| formula | symmetry | method | remark | total magnetic moment per formula unit [μB] |
|---|---|---|---|---|
| Mn15FeO32(NO2) | P1 | r²SCAN+U | - | 0.00 |
| ScOsB2 | Pnma | r2SCAN | - | 0.00 |
| rhombohedral double perovskite Ba2BiTaO6 | - | r2SCAN | - | 0.00 |
| PbCoF5 | P2_1/c | PBE+U | - | 0.00 |
| D03 Fe3Ga | Fm-3m | PBEsol | - | 5.91 |
| CaCu5-type lanthanum pentanickel | - | LAK | - | 2.12 |
| RuNbO4 | I4_1md | r2SCAN | the magnetic order is undecided | 1.00 |
| demicheleite-(I) (BiSI) | Pnma | vdW-DF3-opt2 | - | 0.00 |
| LuTiO3Br | C2/m | HSE06 | - | 0.00 |
| CrPt | Pmma | PBEsol | - | 0.00 |
| RbKMnAl4O9 | C2/m | r²SCAN+U | - | 0.00 |
| thorium nitride bromide (ThNBr) | P4/nmm | HSE06+D3 | - | 0.00 |